Simulation summary

| Formula | Symmetry | Functional | Result |
|---|---|---|---|
| wurtzite GaAs | P63mc | rev-vdW-DF2 | unit cell volume (Z = 2) 93.33 Å³ |
| ordered Al0.75Ga0.25Te | #121 | PET-MAD-S 1.6 (machine-learned potential) | unit cell volume (16 atoms) 446.1 Å³ |